| formula | symmetry | case | lab value | theory | remark | result |
|---|---|---|---|---|---|---|
| trigonal HfVI6 | P-31m, trigonal | - | - | r2SCAN+U+rVV10 | - | B/G ratio 1.59; longitudinal acoustic velocity 2.07 km/s; shear wave velocity 1.21 km/s; mean sound velocity vm 1.35 km/s; Debye temperature 120 K; glass limit of κ_lat 0.22 W/m·K |
| SrAs | P-62m | N on As's site, site 2e at 0 0 0.3, in the growth that favours it most | - | r2SCAN+rVV10 with HSE06 band edges | further charges may be stable | defect formation energy with EF halfway between the VBM and CBM 2.41 eV |
| tetragonal Rb2HgGeSe4 | I-42m, tetragonal | - | - | LDA | - | ΔHf -0.71 eV atom⁻¹ |
| orthorhombic NaCd2CrF8 | Cmmm, orthorhombic | - | - | r2SCAN+U | - | electron effective mass 1.60 m_0 |
| columbite-type tin(IV) oxide | - | Ga on the Sn site | - | r2SCAN with HSE06 band edges | further charges may be stable | 0–0 transition energy for electron capture starting from charge state 0 1.77 eV; lattice relaxation energy for electron capture by the 0 charge state 1.13 eV; avg. phonon energy (e⁻ capture at q = 0) 51 meV; HR factor S, lower limit (e⁻ capture, charge state 0) 22.4; classical NMP barrier (e⁻ capture, initial charge state 0) 0.09 eV |
| orthorhombic Zn3Al | Pmmm, orthorhombic | - | - | r²SCAN | - | shear elastic modulus 14.0 GPa; Young's modulus 40.0 GPa; Poisson's ratio (μ) 0.42; density 6.23 g/cm3; bulk modulus of elasticity 87.3 GPa; A^U 22 |
| Ag3Mg2PtO6 | C2/m | at 300 K | - | r²SCAN | metallic, and in good metals electrons carry most of the heat; the lattice part leaves out scattering by electrons, so may be too high | phononic part of the thermal conductivity 16 W/m·K; isotopically pure lattice thermal conductivity 16 W/m·K; phonon thermal conductivity κph in grains of size 100 nm 8.2 W/m·K; lattice component of thermal diffusivity 6.1 mm²/s; heat capacity at constant volume (Cv) 2.58 MJ/(m³ K); anharmonic linewidth/frequency (heat-capacity-weighted, %) 0.91 |
| hexagonal cadmium monosulfide | P6_3mc, hexagonal | - | CdS (wurtzite, P63mc): hole mass = 0.8 m_e | vdW-DF-C09 | - | hole eff. mass (directional harmonic avg.) 0.305 m_0 |
| Rb2K3InBr6 | C2/m | - | - | r2SCAN+rVV10 | - | average QTAIM charge of Rb 0.83 e; average QTAIM charge of K 0.84 e; average QTAIM charge of In 0.72 e; average QTAIM charge of Br -0.82 e |
| monoclinic SnSeO5 | C2/c, monoclinic | - | - | PBEsol+D3(BJ) | doubtful: it includes the strain energy of another functional's geometry | ΔHf -1.03 eV atom⁻¹ |
| hexagonal SrIn3 | P6_3/mmc, hexagonal | - | - | r²SCAN | - | √⟨u²⟩ per Cartesian component for Sr at 0 K 0.048 Å; √⟨u²⟩ per Cartesian component for In at 0 K 0.048 Å |
| tetragonal CoIn8Ga7Sb16 | I-42m, tetragonal | - | - | r2SCAN+rVV10 | - | B0 50 GPa |